First-principles data

Compound	Symmetry	Method	Result
Au3In	Pmm2	DFT-r2SCAN	cell volume V (Z = 1) 74.85 Å³; volume per atom 18.71 Å³
NdZnSbO	P4/nmm, #129	DFT-r2SCAN	cell volume V 166.3 Å³; number of formula units Z 2
Pb5Mg2Se2Te5	R3m, #160	DFT-HSE06	cell volume V (hexagonal axes) 1281 Å³; number of formula units Z 3
CuGa3Sb2Se2	P-4m2, #115	DFT-HSE06	cell volume V (8 atoms) 204.3 Å³